ordered Zr0.75Hf0.25Si (No. 6) by HSE06 hybrid DFT → calculated bandgap energy 0.00 eV
Tl2Ru2O7 pyrochlore by r2SCAN meta-GGA → maximum spin moment within an atomic sphere 1.11 μB, average spin splitting within 1 eV below the valence band maximum 0.068 eV, average spin splitting within 1 eV above the conduction band minimum 0.082 eV
Zr3Fe2Pd2As4 (No. 6) by r2SCAN meta-GGA → G 60.4 GPa, E 156 GPa, Poisson's coefficient ν 0.29, crystallographic density D_x 7.70 g/cm^3, bulk modulus 121 GPa, A_U 0.22
HfMo2 (No. 194) by r2SCAN meta-GGA → energy width ΔE of the hyperbolic window 0.00 eV, mean imaginary part of the interband dielectric function from 800 to 2500 nm 50
Mg5Ir6Sn (Cmmm) by r2SCAN meta-GGA → K_0 171 GPa
NaLiH6PtO6 (No. 143) by r2SCAN meta-GGA (remark: doubtful: it includes the strain energy of another functional's geometry) → ΔE_mix vs. P-3 Li2H6PtO6 and P-3 Na2H6PtO6 10.51 meV per atom
Zr3Al4C6 (R-3m) by r2SCAN meta-GGA → crystallographic density D_x 4.76 g/cm^3, energy relative to competing phases 33 meV per atom, atomization energy per atom 6.52 eV/atom, total DOS at the Fermi energy 0.15 per eV per atom
CsCoRhF6 (Imma) by r2SCAN+U shifted to the HSE06 gap → refractive index n along [100] at λ = 589 nm 1.69, n_b(589 nm) 1.77, refractive index for 589 nm light polarised parallel to the c-axis 1.71
Zr3Ru2Ir (P4/mmm) by DFT (PBEsol) → DOS within ~0.4 eV of E_F 0.622 states/eV per atom, isotropic shear modulus μ (Hill approximation) 68.53 GPa, Hill Young's modulus E_H 184.7 GPa, elastic stiffness coefficient c11 290.6 GPa, elastic stiffness coefficient c12 167.9 GPa, elastic stiffness coefficient c13 149.5 GPa
In2TeSe4 (No. 87) by r2SCAN+rVV10 with HSE06 band edges → p-type limit of E_F − E_V 0.64 eV, depth of the n-type pinning level below E_C 0.38 eV
Rh7Ga3 (C2/m) by r2SCAN meta-GGA → formation energy from the elements -0.41 eV/atom
C10H8FeN4O2 (No. 2) by r2SCAN+rVV10 → Fe 3d orbital occupancy per atom 6.4, occupied Fe 3d band center relative to the valence band maximum -1.44 eV, C 2p orbital occupancy per atom 2.6, occupied C 2p band center relative to the valence band maximum -6.07 eV, O 2p orbital occupancy per atom 4.1, occupied O 2p band center relative to the valence band maximum -5.68 eV
Bi2S3 (No. 12), (2 0 -1) slab, top layer S, then S and 2 Bi, from the bulk band edges by r2SCAN+rVV10 → E_vac − E_CBM 5.15 eV
orthorhombic TiGe2(111) deposited on orthorhombic Cu2MgSiS4(010) by r2SCAN+rVV10 → shortest interfacial contact distance 2.34 Å, dipole-induced potential shift at the interface -0.36 eV
AuInGa4 (C2/m) by r2SCAN meta-GGA → worst-axis ρ_0λ 15.7 ×10⁻¹⁶ Ω m²
Ti4ZnInN2 (No. 187) by DFT (PBEsol) → DOS within ~0.4 eV of E_F 0.470 states/eV per atom
Ba8AuZn2 (No. 12) by r2SCAN meta-GGA → g(E_F) 1.02 per eV per atom
Pb substituting for Ge or Si at the interface of Ge grown on Si0.25Ge0.75(001), 0.79×10¹⁴ per cm² by r2SCAN meta-GGA (remark: the alloy is an ordered stand-in) → interfacial segregation energy relative to bulk Si0.25Ge0.75 0.00 eV, segregation energy from bulk Ge -0.01 eV, band offset shift (Ge − Si0.25Ge0.75) 0.00 eV
WRuIr2 (No. 63) by r2SCAN meta-GGA (remark: metallic, and in good metals electrons carry most of the heat) → electronic thermal conductivity at 300 K from the Wiedemann–Franz law (PBEsol) 65 W m⁻¹ K⁻¹, Pugh's ductility index (B/G) 1.66, v_l 5.86 km/s, transverse acoustic velocity 3.39 km/s, Debye velocity 3.76 km/s, Debye temperature 462 K, κ_min 1.2 W m⁻¹ K⁻¹
hexagonal Be3N2, +1.5% biaxial strain in the (0001) plane by rMS-RPBEl → m_h* (harmonic average over directions) 0.758 m₀, strain-induced change in total energy 4.958 meV per atom, average in-plane stress (tensile positive) 7.817 GPa
Ag2BiAlS4 (No. 31) by r2SCAN meta-GGA → energy above the ground-state hull 56 meV per atom, atomization energy per atom 3.49 eV/atom, crystallographic density D_x 5.04 g/cm^3, SOC-corrected formation energy -0.524 eV/atom
fluoralforsite (Ba5(PO4)3F) by r2SCAN meta-GGA → energy above the ground-state hull 0.0 meV per atom, atomization energy per atom 5.86 eV/atom, crystallographic density D_x 4.72 g/cm^3
BaSe2S (No. 113), -2% uniaxial strain along [100] by r2SCAN meta-GGA → wavenumber of the lowest-lying optical phonon at the Brillouin zone centre (negative if imaginary) 64.13 cm-1
Bi2Ge2O7 (No. 12), (1 1 0) slab, top layer O, then O and Bi, from the bulk band edges by r2SCAN meta-GGA → E_vac − E_CBM 4.02 eV
half-Heusler ScRhTe by r2SCAN meta-GGA → mean atomic volume 20.6 Å³/atom
YTiC2 (P63/mmc) by r2SCAN meta-GGA → real relative permittivity (n² − k²) at 633 nm 3.7, ε_2 at 633 nm 8.2
CsGaCr2O8 (No. 164) by r2SCAN meta-GGA → m_e* 6.20 m₀
Li2HP3O9 (P1) by r2SCAN meta-GGA → mean atoms-in-molecules (AIM) basin volume for Li 3.3 Å³, mean atoms-in-molecules (AIM) basin volume for H 1.1 Å³, mean atoms-in-molecules (AIM) basin volume for P 2.8 Å³, mean atoms-in-molecules (AIM) basin volume for O 15.3 Å³
Ca3Mn2Si3O12 (No. 88) by r2SCAN+U → net magnetization 0.00 Bohr magnetons per atom
RhPt5 (No. 65), +3% biaxial strain in the (010) plane by HSE06 hybrid DFT → DOS within ~0.2 eV of E_F 1.292 states/eV per atom, strain-induced change in total energy 14.94 meV per atom, average in-plane stress (tensile positive) 3.556 GPa
Rb3Y2ZrS6 (No. 12) by r2SCAN+rVV10 → Rb 4p orbital occupancy per atom 6.0, occupied Rb 4p band centre relative to E_F -12.79 eV, Y 4d orbital occupancy per atom 1.8, Zr 4d orbital occupancy per atom 2.6, S 3p orbital occupancy per atom 4.9, occupied S 3p band centre relative to E_F -4.23 eV
LiIn5S4Se4 (P-42m) by DFT (PBEsol) → wavenumber of the lowest-lying optical phonon at the Brillouin zone centre (negative if imaginary) 41.39 cm-1